{"formula": "Ge3Te2Se", "sg": "P-3m1, trigonal", "xc": "r²SCAN + spin-orbit coupling", "remark": "The undoped crystal's own electrons and holes change the coefficient by 10 μV/K or more up to 10¹⁸ per cm³ at 300 K, up to 10¹⁹ at 600 K and up to 10²⁰ at 900 K, and the second set's often at heavier doping and lower temperature too. Those values hang on the gap, and on giving electrons and holes the same relaxation time. r2SCAN usually makes a gap too narrow. HSE06 gives these bands a gap of 0.29 eV", "undoped electrical conductivity over relaxation time along the a axis at 300 K [×10¹⁸ per Ω m s]": 0.65, "undoped electrical conductivity over relaxation time along the a axis at 600 K [×10¹⁸ per Ω m s]": 3.8, "undoped electrical conductivity over relaxation time along the a axis at 900 K [×10¹⁸ per Ω m s]": 11, "intrinsic σ/τ along c at 300 K [×10¹⁸ per Ω m s]": 0.45, "intrinsic σ/τ along c at 600 K [×10¹⁸ per Ω m s]": 3.3, "intrinsic σ/τ along c at 900 K [×10¹⁸ per Ω m s]": 9.7}
{"formula": "AlSiP", "sg": "P3m1, trigonal", "xc": "r²SCAN + spin-orbit coupling", "electrical conductivity per relaxation time σ/τ of the undoped material at 600 K [×10¹⁸ per Ω m s]": 4.4e-05, "electrical conductivity per relaxation time σ/τ of the undoped material at 900 K [×10¹⁸ per Ω m s]": 0.0052}
{"formula": "anti-Ruddlesden–Popper Ca4As2O", "sg": "I4/mmm", "xc": "r²SCAN + spin-orbit coupling", "undoped electrical conductivity over relaxation time along the a axis at 900 K [×10¹⁸ per Ω m s]": 0.00054, "intrinsic σ/τ along c at 900 K [×10¹⁸ per Ω m s]": 0.00020}
{"formula": "Ba3AsN", "sg": "P63/mmc, hexagonal", "xc": "HSE06 + spin-orbit coupling", "electrical conductivity per relaxation time σ/τ of the undoped material at 900 K [×10¹⁸ per Ω m s]": 0.00076}